Calculated properties

crystal	symmetry	theory	result
V3PdSb3	P1	r2SCAN+rVV10	cell volume 269.6 Å³; number of atoms in the cell 14
SnTaNbSO5	Cm	SevenNet-0 (machine-learned potential)	conventional cell volume 308.1 Å³; number of formula units Z 2
Hf3Pt12Sn	P4/mmm	DFT (r2SCAN)	cell volume (Z = 1) 258.4 Å³
dicobalt silicide (Co2Si)	P-62m	hybrid DFT (HSE06)	cell volume (Z = 3) 101.0 Å³; volume per atom 11.23 Å³
HgIn2TeSe3	Cm	mBEEF	unit cell volume (14 atoms) 446.6 Å³
RuPtP	F-43m	DFT (r2SCAN)	unit cell volume (12 atoms) 172.9 Å³
NbFeSi2	Pbam	DFT (r2SCAN)	unit cell volume 629.8 Å³; number of atoms in the cell 48
Sc4AsSe4	I4/m	DFT (r2SCAN)	unit-cell volume 404.5 Å³; number of atoms in the cell 18
HfWNb2N4	P2/m	DFT-LDA	unit cell volume (Z = 1) 83.20 Å³
LiSiNO	Pmmn	BLYP	volume of the unit cell (Z = 2) 65.24 Å³
NbTe3	Cmcm	rev-vdW-DF2	cell volume V (16 atoms) 422.6 Å³
Al3AsSb2	I-4m2	r2SCAN+rVV10	cell volume 323.1 Å³; number of formula units Z 2
Ba3SrCu2As2O2	Pm	SOGGA11	cell volume (10 atoms) 251.0 Å³
BeO	P42/mnm	DFT (PBEsol)	volume of the unit cell 57.27 Å³; number of atoms in the cell 8; volume per atom 7.159 Å³
ordered In0.5Ga0.5As	R-3m	r2SCAN+rVV10	cell volume (hexagonal axes, 12 atoms) 248.4 Å³
YAgGe	P63mc	MACE-MPA-0 (machine-learned potential)	volume of the unit cell 128.9 Å³; number of atoms in the cell 6
LiTiTe2	P-3m1	revTPSS	unit cell volume 91.65 Å³; number of atoms in the cell 4
In3Ga2AlSb6	C222	DFT (PBEsol)	cell volume V 758.5 Å³; number of formula units Z 2; volume per atom 31.60 Å³
Ca2LaRuO6	Pc	DFT (r2SCAN)	cell volume 264.2 Å³; number of atoms in the cell 20
Ag5In	P-6m2	DFT-LDA	unit cell volume 102.7 Å³; number of formula units Z 1
ZrVC2	P4/mmm	DFT-LDA	volume of the conventional unit cell 42.66 Å³; number of formula units Z 1; volume per atom 10.66 Å³
W3Ru5	P-6m2	DFT (PBEsol)	unit cell volume 114.0 Å³; number of formula units Z 1
Ti5Rh6Al	Immm	DFT-LDA	conventional cell volume 332.4 Å³; number of formula units Z 2; volume per atom 13.85 Å³
Cs3SbTe3	R3m	DFT (r2SCAN)	conventional cell volume (hexagonal axes) 1020 Å³; number of atoms in the cell 21; volume per atom 48.59 Å³